Simulation summary

## Ag₁₅InAl₁₆Te₈S₂₄ (space group P1, #1)
r²SCANh results
unit cell volume: 1514 Å³
number of formula units Z: 1
volume per atom: 23.66 Å³

## Cs₃KLi₄O₄ (space group P1, #1)
SevenNet-l3i5 (machine-learned potential) results
unit cell volume: 309.2 Å³
number of atoms in the cell: 12

## SnGe (space group C2/m, #12)
GFN1-xTB (tight binding) results
unit cell volume: 451.2 Å³
number of formula units Z: 8

## CuAu-ordered InGaSb₂ (space group P4̄m2, #115)
GGA-PBE results
unit cell volume: 132.8 Å³
number of formula units Z: 1
volume per atom: 33.21 Å³

## O3-NaScO₂
PET-OMat-S (machine-learned potential) results
unit cell volume (hexagonal axes, 12 atoms): 144.3 Å³

## RbSrCO₃F (space group P6̄m2, #187)
PET-OMAD-S (machine-learned potential) results
unit cell volume: 114.7 Å³
number of atoms in the cell: 7
volume per atom: 16.38 Å³

## ThCo₂Ge₂ (space group I4/mmm, #139)
r²SCAN results
unit cell volume (Z = 2): 166.8 Å³

## Ca₃Cu₂Ga (space group P4/mmm, #123)
r²SCAN results
unit cell volume (6 atoms): 136.6 Å³
volume per atom: 22.77 Å³

## In₂Al₅As₄P₃ (space group R3m, #160)
r²SCAN results
unit cell volume (hexagonal axes, Z = 3): 979.0 Å³

## YCuOBr₂ (space group Cmme, #67)
r²SCAN results
unit cell volume: 459.0 Å³
number of atoms in the cell: 20

## MoTe₂ (space group P2₁/m, #11)
PBE+D3(BJ) results
unit cell volume (12 atoms): 291.0 Å³

## HfWN (space group P3m1)
GGA-PBE results
unit cell volume: 41.29 Å³
number of formula units Z: 1